Calculated properties

Calculations on K3Sr2RuO6 (C2/m) with r²SCAN yield a conventional cell volume (24 atoms) of 385.0 Å³ and a volume per atom of 16.04 Å³.

With B1WC, we obtain for wurtzite magnesium sulphide a cell volume V of 89.23 Å³ and a number of atoms in the cell of 4.

With PBEsol, we obtain for Li3ClI2 (Imm2) a unit cell volume (Z = 2) of 329.0 Å³.

Calculations on CuWMoAl (F4̄3m) with SevenNet-l3i5 (machine-learned potential) yield a unit cell volume of 236.9 Å³, a number of atoms in the cell of 16 and a volume per atom of 14.80 Å³.

Calculations on Ca₃Ga₂Si₂ (Immm) with r²SCAN yield a unit-cell volume (Z = 2) of 329.4 Å³.

Calculations on cadmium selenide (Cmc2₁) with Stillinger-Weber (force field) yield a conventional cell volume of 221.4 Å³ and a number of formula units Z of 4.

With r²SCAN+U, we obtain for Sr2NiUO6 (R-3) a volume of the conventional unit cell (hexagonal axes) of 408.9 Å³ and a number of atoms in the cell of 30.

With PBE, we obtain for stannic oxide (C222₁) a unit cell volume (Z = 8) of 562.5 Å³.

Calculations on aluminium niobate (Cmmm) with LDA yield a volume of the unit cell (Z = 2) of 121.0 Å³ and a volume per atom of 10.09 Å³.

With r²SCAN+rVV10, we obtain for Tb₇CoI₁₂ (R3̄) a unit cell volume (hexagonal axes) of 2183 Å³, a number of formula units Z of 3 and a volume per atom of 36.39 Å³.

Calculations on LuSc₂N₂ (P3̄m1) with r²SCAN+D4 yield a cell volume (Z = 1) of 74.05 Å³.

Calculations on CuC₂NH₂Br (P1̄) with rVV10 yield a unit cell volume (Z = 2) of 190.7 Å³.

With LDA, we obtain for TiMnTe₄ (P3̄m1) a unit cell volume of 141.9 Å³ and a number of atoms in the cell of 6.

Calculations on TiNbMoCu (F-43m) with HSEsol yield a unit cell volume of 241.3 Å³ and a number of atoms in the cell of 16.

With PET-OMat-S (machine-learned potential), we obtain for In₄Ni₄Bi₃Sb (P4̄3m) a cell volume (Z = 1) of 262.6 Å³.

Calculations on NbPd (C2/m) with r²SCAN+SOC yield a unit-cell volume of 131.3 Å³ and a number of atoms in the cell of 8.

Calculations on PdSe₂F (C222₁) with HISS yield a cell volume V (16 atoms) of 301.6 Å³.

Calculations on zinc(II) selenide (Fm3̄m) with r²SCAN yield a unit cell volume (8 atoms) of 150.3 Å³.

With mBEEF, we obtain for CrPd₄ (I4/m) (remark: not the ground state) a unit-cell volume (10 atoms) of 146.5 Å³.

With r²SCAN, we obtain for K₂NaPdF₆ (I4/mmm) a unit cell volume (Z = 2) of 298.4 Å³ and a volume per atom of 14.92 Å³.

Calculations on Nb (P63/mmc) with MACE-MPA-0 (machine-learned potential) yield a unit cell volume (12 atoms) of 226.6 Å³.

Calculations on Ti₃Rh₃Pt₃CuPd₂ (P1̄) with PBEsol yield a cell volume V of 168.8 Å³, a number of formula units Z of 1 and a volume per atom of 14.07 Å³.

Calculations on La₃Ag₂Zn₂Si₄ (Immm) with r²SCAN yield a unit cell volume (22 atoms) of 466.8 Å³.

With r²SCAN+rVV10, we obtain for KAgSe (P4/nmm) a unit-cell volume (Z = 2) of 152.3 Å³ and a volume per atom of 25.38 Å³.